Calculated properties

LaLuO3 in R3c
functional: r2SCAN
magnetic moment: 0.00 μB/atom

Li4SiO4 in Cm
functional: r2SCAN
magnetic moment: 0.00 μB/atom

SrSeO3 in Pnma
functional: r2SCAN
magnetic moment: 0.00 μB/atom

Ba2CuO2Br in R-3m
functional: r2SCAN
magnetic moment: 0.00 μB/atom